Computed values

crystal & space group & method & remark & magnetic moment [μB per formula unit] \\
\hline
LiCrSi2O6 & C2/c & DFT-r2SCAN & - & 0.00 \\
GaCoAu$_{4}$ & Cmmm & r2SCAN+rVV10 & another spin order may be lower & 1.96 \\
Hg$_{6}$PF$_{9}$Te$_{4}$ & I4/m & DFT-r2SCAN & - & 0.00 \\
KAlTiO4 & P31c & DFT-HSE06 & - & 0.00 \\
Pt$_{5}$Fe$_{4}$ & I4/mmm & DFT-r2SCAN & - & 14.93 \\
VWNb$_{2}$O$_{8}$ & Pmmm & LDA (VWN) & another spin order may be lower & 2.30 \\
LaNiO2 & C2/m & r2SCAN+U & - & 0.00 \\
FeCaBa$_{2}$O$_{6}$ & Fm$\bar{3}$m & DFT-PBEsol & - & 4.0 \\
PbAuPr & P6$_{3}$mc & PBEsol+U & another spin order may be lower & 2.03 \\
LiTi2Si2 & P4/mbm & DFT-r2SCAN & - & 0.00 \\
HgSbAs & R3m & r2SCAN+rVV10 & - & 0.00 \\
PbBPO5 & P3121 & DFT-r2SCAN & - & 0.00 \\
NbNiP2 & Pnma & DFT-PBE & - & 0.00 \\
AlNbZr & Pmmm & DFT-r2SCAN & - & 0.00 \\
CoFeTaSc & P4mm & DFT-r2SCAN & other calculations of this phase find no net moment & 1.14 \\
Rh$_{2}$CrSe$_{4}$ & C2/m & DFT-r2SCAN & - & 0.00 \\